Simulation summary

r²SCAN predicts that tetragonal ordered Hg0.75Zn0.25S (I-42m) (remark: without LO-TO splitting) has a highest-frequency Γ mode without LO–TO splitting of 296 cm⁻¹.
r2SCAN+rVV10 gives C22H30N4O6 (P-1) an E_hull of 173 meV/atom, a cohesion energy of 4.72 eV/atom and a density of 1.41 g cm⁻³.
r²SCAN gives tetragonal GaIn2Y (P4/mmm) a 4d-projected local density of states at the Fermi level per eV per yttrium atom of 0.57, a 5s-projected local density of states at the Fermi level per eV per indium atom of 0.089, a 5p-projected local density of states at the Fermi level per eV per indium atom of 0.27, a 4s-projected local density of states at the Fermi level per eV per gallium atom of 0.13 and a 4p-projected local density of states at the Fermi level per eV per gallium atom of 0.30.
r2SCAN+rVV10 and r2SCAN gives rhombohedral Mg2P2Se6 (R-3) a Raman shift of the strongest line of 221 cm⁻¹, a percent area of the most intense Raman band of 45, an absolute Raman efficiency of the dominant peak of 3500 ×10⁻⁹ per cm per sr, a Raman efficiency summed over all modes of 7700 ×10⁻⁹ per cm per sr and a mean ε_∞ of 6.04.
r²SCAN predicts that non-crystalline Nb–Ta–Zn–Te–O (19.9 at.% Nb, 3.9 at.% Ta, 2.4 at.% Zn, 3.9 at.% Te and 69.8 at.% O) (remark: a learned potential made the glass) has a static dielectric constant of 23.079.
r²SCAN gives tetragonal Ga2Pd7Y (I4/mmm) a 4d-projected local density of states at the Fermi level per eV per yttrium atom of 0.23, a 4d-projected local density of states at the Fermi level per eV per palladium atom of 0.061, a 4s-projected local density of states at the Fermi level per eV per gallium atom of 0.080 and a 4p-projected local density of states at the Fermi level per eV per gallium atom of 0.16.
r²SCAN predicts that tetragonal In3ScLa2 (P4/mmm) (remark: metallic, and in good metals electrons carry most of the heat) has a Pugh's ratio B/G of 2.13, a longitudinal wave velocity of 3.72 km/s, a shear-wave speed c_s of 2.00 km/s, a Debye velocity of 2.23 km/s, a T_D of 219 K and a minimum lattice thermal conductivity of 0.47 W/m·K.
r2SCAN+rVV10 predicts that LiAlH4 (I41/a) has an average Bader volume of Li of 3.7 Å^3, an average Bader volume of Al of 5.2 Å^3 and an average Bader volume of H of 10.9 Å^3.
HSE06 predicts that monoclinic NpDyBa2O6 (C2/m) (remark: 4f levels left out) has a calculated energy gap of 3.09 eV.
r²SCAN gives orthorhombic cobalt digermanide (CoGe2) (Cmce) an elastic compliance S11 at 0 K of 5.39 1/TPa, an elastic compliance S22 at 0 K of 4.95 1/TPa, an elastic compliance S33 at 0 K of 4.92 1/TPa, an elastic compliance S12 at 0 K of -1.46 1/TPa, an elastic compliance S13 at 0 K of -1.38 1/TPa and an elastic compliance S23 at 0 K of -1.22 1/TPa.
r2SCAN+rVV10 with HSE06 band edges gives Sn on Sb's site in Mg3Sb2 (P-3m1) (in the growth that favours it most) a formation energy for E_F in the middle of the band gap of 0.51 eV.
r²SCAN predicts that tetragonal Zn4Li10O9 (P42/nmc) has a c_v at 298 K of 0.886 J/g·K.